DFT results

Ca3Ga2Ge4 (C2/m) was studied in r2SCAN meta-GGA, where its ħω_p (intraband, unscreened) equals 1.55 eV, its lowest bare plasma energy over all polarisations equals 0.69 eV, its lowest bulk plasmon energy equals 14.08 eV, its solar absorptivity of the opaque material equals 50 %, its T_vis of a 10 nm film equals 19 % and its width of the hyperbolic region equals 0.00 eV.

Within r2SCAN meta-GGA, Sc3Au2Zn2 (Cmmm) is found to have a ħω_p (intraband, unscreened) of 4.67 eV, a lowest bare plasma energy over all polarisations of 3.25 eV, a lowest bulk plasmon energy of 12.47 eV, a Q_LSP (−ε′/ε″) at 633 nm of 0.66, a solar absorptivity of the opaque material of 38 % and a T_vis of a 10 nm film of 46 %.

Within r2SCAN meta-GGA, NiPS (P2_1/c) is found to have a ħω_p (intraband, unscreened) of 3.09 eV, a lowest bare plasma energy over all polarisations of 1.50 eV, a lowest bulk plasmon energy of 21.33 eV, a solar absorptivity of the opaque material of 51 %, a T_vis of a 10 nm film of 31 % and a width of the hyperbolic region of 0.00 eV.

Ba4PtSi3 (Pmm2) was studied in r2SCAN meta-GGA, where its ħω_p (intraband, unscreened) equals 2.04 eV, its lowest bare plasma energy over all polarisations equals 0.66 eV, its lowest bulk plasmon energy equals 10.10 eV, its solar absorptivity of the opaque material equals 56 %, its T_vis of a 10 nm film equals 39 % and its width of the hyperbolic region equals 0.10 eV.

Within r2SCAN meta-GGA, ScNiZnIn (F-43m) is found to have a ħω_p (intraband, unscreened) of 4.25 eV, a lowest bulk plasmon energy of 13.44 eV, a Q_LSP (−ε′/ε″) at 633 nm of 0.11, a solar absorptivity of the opaque material of 46 %, a T_vis of a 10 nm film of 34 % and a mean imaginary part of the interband dielectric function from 800 to 2500 nm of 29.

Within r2SCAN meta-GGA, YPdPtSn (F-43m) is found to have a ħω_p (intraband, unscreened) of 5.15 eV, a lowest bulk plasmon energy of 13.35 eV, a Q_LSP (−ε′/ε″) at 633 nm of 1.1, a solar absorptivity of the opaque material of 39 %, a T_vis of a 10 nm film of 49 % and a mean imaginary part of the interband dielectric function from 800 to 2500 nm of 32.

Sc3Nb2WC6 (C2/m) was studied in r2SCAN meta-GGA, where its ħω_p (intraband, unscreened) equals 4.34 eV, its lowest bare plasma energy over all polarisations equals 4.25 eV, its lowest bulk plasmon energy equals 21.86 eV, its solar absorptivity of the opaque material equals 52 %, its T_vis of a 10 nm film equals 29 % and its width of the hyperbolic region equals 0.00 eV.

Ba3Pd2Sb4 (C2/m) was studied in r²SCAN+rVV10, where its ħω_p (intraband, unscreened) equals 1.92 eV, its lowest bare plasma energy over all polarisations equals 1.28 eV, its lowest bulk plasmon energy equals 11.11 eV, its solar absorptivity of the opaque material equals 59 %, its T_vis of a 10 nm film equals 34 % and its width of the hyperbolic region equals 0.00 eV.

Au2AsTe (Cm) was studied in r²SCAN+rVV10, where its ħω_p (intraband, unscreened) equals 4.28 eV, its lowest bare plasma energy over all polarisations equals 2.09 eV, its lowest bulk plasmon energy equals 14.60 eV, its solar absorptivity of the opaque material equals 49 %, its T_vis of a 10 nm film equals 31 % and its width of the hyperbolic region equals 0.51 eV.

Ca6Ni2Sn (Immm) was studied in r2SCAN meta-GGA, where its ħω_p (intraband, unscreened) equals 1.92 eV, its lowest bare plasma energy over all polarisations equals 1.44 eV, its lowest bulk plasmon energy equals 10.51 eV, its Q_LSP (−ε′/ε″) at 633 nm equals 0.08, its solar absorptivity of the opaque material equals 47 % and its T_vis of a 10 nm film equals 33 %.

VRh2Pt (Amm2) was studied in r2SCAN meta-GGA, where its ħω_p (intraband, unscreened) equals 3.86 eV, its lowest bare plasma energy over all polarisations equals 3.72 eV, its lowest bulk plasmon energy equals 10.11 eV, its solar absorptivity of the opaque material equals 31 %, its T_vis of a 10 nm film equals 6 % and its width of the hyperbolic region equals 0.00 eV.

SrMgRhZn (R3m) was studied in r2SCAN meta-GGA, where its ħω_p (intraband, unscreened) equals 3.93 eV, its lowest bare plasma energy over all polarisations equals 2.66 eV, its lowest bulk plasmon energy equals 5.70 eV, its Q_LSP (−ε′/ε″) at 633 nm equals 0.48, its solar absorptivity of the opaque material equals 38 % and its T_vis of a 10 nm film equals 33 %.

SmPt2Ge2 (P4/nmm) was studied in r2SCAN meta-GGA, where its ħω_p (intraband, unscreened) equals 4.77 eV, its lowest bare plasma energy over all polarisations equals 3.03 eV, its lowest bulk plasmon energy equals 16.77 eV, its Q_LSP (−ε′/ε″) at 633 nm equals 0.34, its solar absorptivity of the opaque material equals 42 % and its T_vis of a 10 nm film equals 41 %.

Within r2SCAN meta-GGA, Ti2NbZn2 (P-1) is found to have a ħω_p (intraband, unscreened) of 2.58 eV, a lowest bare plasma energy over all polarisations of 2.23 eV, a lowest bulk plasmon energy of 16.05 eV, a solar absorptivity of the opaque material of 40 %, a T_vis of a 10 nm film of 19 % and a width of the hyperbolic region of 0.00 eV.

Within r2SCAN meta-GGA, Ti3CoN (Cmcm) is found to have a ħω_p (intraband, unscreened) of 2.47 eV, a lowest bare plasma energy over all polarisations of 1.88 eV, a lowest bulk plasmon energy of 13.96 eV, a solar absorptivity of the opaque material of 44 %, a T_vis of a 10 nm film of 23 % and a width of the hyperbolic region of 0.00 eV.

Within r2SCAN meta-GGA, Zr4InSnC2 (P-6m2) is found to have a ħω_p (intraband, unscreened) of 3.87 eV, a lowest bare plasma energy over all polarisations of 2.63 eV, a lowest bulk plasmon energy of 16.05 eV, a solar absorptivity of the opaque material of 47 %, a T_vis of a 10 nm film of 27 % and a width of the hyperbolic region of 0.00 eV.